Simulation summary

At the r²SCAN level, orthorhombic CeP$_2$O$_7$ (space group P2$_1$2$_1$2$_1$) shows a field gradient Vzz (Ce) of -5.72 ×10²¹ V/m² and a field gradient's asymmetry (Ce) of 0.46.
According to r2SCAN+rVV10, K5NaP2 (space group P63/mmc) has an electron mass (in the ab plane) of 0.21 m_e and an electron mass (along c) of 0.17 m_e.
According to HSE06, the monoclinic Ni$_4$Co$_2$La$_3$(010) surface (space group C2/m) (5.9 Å thin film) has a work function of 3.02 eV.
At the r2SCAN+rVV10 level, monoclinic BeCdSeS (space group Cc) shows an energy of formation of -0.89 eV/atom.
At the AM05 level, tetragonal ZnMgLa$_2$N (space group P4/mmm) (remark: without LO-TO splitting) shows a top optical phonon of 543 cm-1.
According to r²SCAN, orthorhombic Ir$_3$Mo$_2$B$_5$ (space group Imm2) has a reflectance (450 nm) of 53 %, a reflectance (550 nm) of 53 %, a reflectance (633 nm) of 54 % and a reflectance (650 nm) of 55 %.
At the r2SCAN+U level, orthorhombic CrK$_2$F$_5$ (space group Pnma) shows a net moment of 0.00 μB/atom.
According to r2SCAN+U shifted to the HSE06 gap, hexagonal MnP$_2$O$_7$ (space group P6$_3$/m) has an onset of direct absorption at 1 per μm of 3.81 eV, a computed onset above band gap of 0.09 eV, an onset of direct absorption at 10 per μm of 3.89 eV, a direct absorption at 589 nm of 0.00 per μm and an efficiency of an ideal solar cell 0.5 μm thick by direct absorption of 0.2 %.
At the r2SCAN with HSE06 band edges level, the Si$_\text{B}$ defect in rhombohedral Sr$_6$YAlB$_6$O$_{18}$ (space group R$\bar{3}$) (optimal growth conditions for forming the defect) shows a formation energy with Fermi level in mid gap of 0.80 eV.
According to HSE06, As on La's site in amorphous La2O3 (remark: this method missed its lab check; a learned potential made the glass) has a standard deviation over sites of the vertical level above valence band (charge +1 to +2) of 0.31 eV, a standard deviation over sites of the vertical level above valence band (charge +1 to 0) of 0.32 eV and a standard deviation over sites of the vertical level above valence band (charge -1 to 0) of 0.25 eV.
At the r²SCAN level, orthorhombic LiO$_2$ (remark: without LO-TO splitting) shows a top optical phonon of 1247 cm-1.
At the HSE06 level, tetragonal Ga$_2$ZnPtBa (space group I$\bar{4}$m2) shows a lowest optical phonon at the zone centre (negative if imaginary) of -34.18 cm⁻¹.
According to LDA, monoclinic AlGaInSb$_3$ (space group Cm) has a mean electron mass of 0.02 m_e.
According to r2SCAN+rVV10, W(110) (Im$\bar{3}$m) with a ScPt(110) (Pm$\bar{3}$m) overlayer has a work of separation of 4.18 J/m², a shortest distance across of 2.70 Å and a contact potential of -1.29 eV.
At the r2SCAN+rVV10 level, P63/mmc BaAgSb(0001) on C2/c Ta2O5(100) shows a work of separation of 0.641 J/m², a shortest distance across of 2.72 Å and an interface dipole of -2.89 eV.
According to r2SCAN with HSE06 band edges, the Al$_\text{Mg}$ defect in orthorhombic Ta$_2$MgO$_6$ (space group Pbcn) (remark: further charges may be stable) has a zero phonon line (hole capture at charge 0) of 4.82 eV, a relaxation energy (hole capture at charge 0) of 1.09 eV, a mean phonon energy (hole capture at charge 0) of 72 meV, a lower bound on the Huang Rhys factor (hole capture at charge 0) of 15.1, a classical barrier to nonradiative capture (hole capture at charge 0) of 3.18 eV and an emission peak if radiative (hole capture at charge 0) of 3.73 eV.
According to r2SCAN+rVV10, rhombohedral LuI$_3$ (space group R$\bar{3}$) has a field gradient Vzz (Lu) of -0.86 ×10²¹ V/m², a field gradient's asymmetry (Lu) of 0.00, a quadrupole coupling size (Lu) of 72.6 MHz, a highest NQR line (Lu) of 15.6 MHz, a field gradient Vzz (I) of -18.4 ×10²¹ V/m² and a field gradient's asymmetry (I) of 0.14.
According to HSE06, a disordered solid solution of CdSn$_{0.5}$Si$_{0.5}$P$_2$ (space group I$\bar{4}$2d) has a computed band gap with spin-orbit coupling of 1.89 eV.
According to LDA, monoclinic Hg$_2$SnTl$_2$Te$_4$ (space group C2/m) has a lowest optical phonon at the zone centre (negative if imaginary) of 24.26 cm⁻¹.
According to LDA, La12Zn3Al (space group P4/mmm) has a density of states within about 0.4 eV of the Fermi level of 1.187 states/eV per atom.
According to r2SCAN+rVV10, a Rh(111) coating on rhombohedral perovskite-type LaAlO$_3$(10$\bar{1}$0) (remark: this method failed a lab check: a work of adhesion's change between two substrates) has a work of separation of 1.35 J/m², a work of adhesion (at most twice the metal's surface energy) of 1.35 J/m² and a contact angle of 120 degrees.
At the r2SCAN+rVV10 level, Rb4OIBr (space group Cmcm) shows a computed least direct gap of 1.01 eV and a computed band gap with spin-orbit coupling of 1.01 eV.
According to r²SCAN, tetragonal Au$_3$CuCa (space group I4mm) has a quadrupole coupling size (Cu) of 26.6 MHz and a highest NQR line (Cu) of 13.3 MHz.
According to r2SCAN+U, the monoclinic NiNdB$_5$O$_{10}$(010) surface (space group P2$_1$/c) (top layer a half-occupied layer of O, then 2 B (out of NiB$_2$O$_2$), O, BO (out of BO$_2$), O (out of BO$_2$), NiO$_2$ (out of NiB$_2$O$_2$), O, a half-occupied layer of O, NdB$_2$, O, O, O, O, NdB$_2$, 2 O, O, NiB$_2$O$_2$, O, BO$_2$ and BO$_2$) has a surface energy of 1.16 J/m2.
According to r²SCAN, YScMg2Au4 (space group R-3m) has a volume of 19.5 Å³/atom.
According to r2SCAN+U, tetragonal V$_2$GaO$_4$ (space group I4$_1$/amd) has a shear modulus of 77 GPa and a Young's modulus of 206 GPa.
According to r2SCAN+U, Mg3MnO2(BO3)2 (space group C2/m) (at 300 K) has a median free path (heat carriers) of 38 nm, a median speed (heat carriers) of 4.5 km/s and a median lifetime (heat carriers) of 7.6 ps.
According to r²SCAN, monoclinic Al$_7$Co$_2$Fe$_5$ (space group P2/m) has a largest atomic moment of 2.02 μB, a magnetisation of 0.00 T and a size of the spin polarisation at Fermi level of 0.00 %.
At the r2SCAN+D3(BJ) level, HfZrI4Cl2 (space group C2) (+2% biaxial strain in the (001) plane) shows an energy relative to the unstrained cell of 1.111 meV/atom and a mean in-plane stress, positive in tension of 0.333 GPa.
According to r²SCAN, GaAlO3 (space group R32) has a mean phonon frequency (Ga) of 245 cm-1, a mean phonon frequency (Al) of 419 cm-1 and a mean phonon frequency (O) of 515 cm-1.
According to r²SCAN, tetragonal CdCaSe$_2$ (space group P4/mmm) has a computed band gap of 0.00 eV.
At the r2SCAN+rVV10 with HSE06 band edges level, P4/mmm TiAlN2(001) [rock salt (100)] on I-42d AgAlSe2(103) (remark: this method failed a lab check: a barrier's change between two metals on one substrate) shows an electron barrier of 0.817 eV and a hole barrier of 1.50 eV.